{"compound": "trigonal Ta2Ti2CN", "space_group": "No. 164", "method": "r²SCAN+SOC", "cell volume (Z = 1) [Å³]": 78.52}
{"compound": "β-GaS", "space_group": "No. 194", "method": "DFT (LDA)", "cell volume [Å³]": 165.2, "number of atoms in the cell": 8}
{"compound": "triclinic SrHf3O4N2", "space_group": "No. 1", "method": "DFT-r2SCAN", "cell volume (Z = 1) [Å³]": 132.4, "volume per atom [Å³]": 13.24}
{"compound": "hexagonal PtCd15", "space_group": "No. 187", "method": "r²SCAN+SOC", "cell volume (Z = 1) [Å³]": 326.8}
{"compound": "rock-salt NbC", "space_group": "Fm-3m", "method": "PET-OMAD-S (machine-learned potential)", "cell volume [Å³]": 88.24, "number of formula units Z": 4}
{"compound": "cubic MgScIrNi", "space_group": "No. 216", "method": "vdW-DF-cx", "cell volume [Å³]": 242.3, "number of atoms in the cell": 16}
{"compound": "Tl2Hg2ZrCl6", "space_group": "C2/m", "method": "r²SCAN+rVV10", "cell volume (Z = 2) [Å³]": 651.4}
{"compound": "Ru2Co3Ag", "space_group": "P4/mmm", "method": "DFT-HSE06", "remark": "doubtful: it relaxed to a cell whose proportions differ from the given one's by over 8%", "cell volume [Å³]": 83.75, "number of formula units Z": 1, "volume per atom [Å³]": 13.96}
{"compound": "Sc6O5N", "space_group": "P-3m1", "method": "DFT-r2SCAN", "cell volume [Å³]": 132.5, "number of atoms in the cell": 12}
{"compound": "rhombohedral Ca3Fe2(SeO3)6", "space_group": "No. 167", "method": "r²SCAN+U", "cell volume (hexagonal axes) [Å³]": 2476, "number of formula units Z": 6}
{"compound": "tetragonal ZrTa3C4", "space_group": "No. 139", "method": "DFT-PBEsol", "cell volume [Å³]": 181.0, "number of formula units Z": 2, "volume per atom [Å³]": 11.31}
{"compound": "LiCu2F6", "space_group": "P321", "method": "DFT-PBEsol", "remark": "doubtful: two programs disagree under PBEsol", "cell volume (9 atoms) [Å³]": 94.00, "volume per atom [Å³]": 10.44}